{"compound": "BaSr2Zn", "space_group": "P4/mmm", "method": "r2SCAN", "field gradient's asymmetry (Ba)": 0.00, "field gradient's asymmetry (Sr)": 0.00, "field gradient Vzz (Zn) [×10²¹ V/m²]": 1.32, "field gradient's asymmetry (Zn)": 0.00, "quadrupole coupling size (Zn) [MHz]": 3.88, "highest NQR line (Zn) [MHz]": 1.16}
{"compound": "CaGd2O4", "space_group": "Fd-3m", "method": "r2SCAN", "field gradient's asymmetry (O)": 0.90, "quadrupole coupling size (O) [MHz]": 0.011, "highest NQR line (O) [MHz]": 0.003}
{"compound": "LaZrPt", "space_group": "P4/nmm", "method": "r2SCAN", "field gradient's asymmetry (La)": 0.00, "field gradient Vzz (Zr) [×10²¹ V/m²]": 5.52, "field gradient's asymmetry (Zr)": 0.00}
{"compound": "Cs4NaCd3F12", "space_group": "Im-3m", "method": "r2SCAN", "field gradient's asymmetry (Cd)": 0.00}
{"compound": "TaNi3S4", "space_group": "P-43m", "method": "r2SCAN", "field gradient's asymmetry (Ni)": 0.00, "field gradient Vzz (Ta) [×10²¹ V/m²]": 0.00, "field gradient Vzz (S) [×10²¹ V/m²]": -6.53}
{"compound": "Li2GaAlS4", "space_group": "I-4", "method": "r2SCAN", "field gradient's asymmetry (S)": 0.89, "quadrupole coupling size (S) [MHz]": 14.9, "highest NQR line (S) [MHz]": 8.39}
{"compound": "HfCo2Au", "space_group": "P4/mmm", "method": "r2SCAN", "field gradient's asymmetry (Hf)": 0.00, "field gradient Vzz (Co) [×10²¹ V/m²]": -1.04}
{"compound": "EuAu2Si2", "space_group": "I4/mmm", "method": "r2SCAN", "field gradient's asymmetry (Eu)": 0.28}
{"compound": "Li2CoFeO4", "space_group": "C2/c", "method": "r2SCAN+U", "field gradient's asymmetry (Co)": 0.16, "field gradient's asymmetry (Fe)": 0.98}
{"compound": "HfFePt2", "space_group": "P4/mmm", "method": "r2SCAN", "field gradient's asymmetry (Hf)": 0.00, "field gradient Vzz (Fe) [×10²¹ V/m²]": 6.16, "field gradient's asymmetry (Fe)": 0.00}
{"compound": "WMnPt4", "space_group": "P4/mmm", "method": "r2SCAN", "field gradient's asymmetry (W)": 0.00, "field gradient Vzz (Mn) [×10²¹ V/m²]": -2.69, "field gradient's asymmetry (Mn)": 0.00, "quadrupole coupling size (Mn) [MHz]": 21.5, "highest NQR line (Mn) [MHz]": 6.44}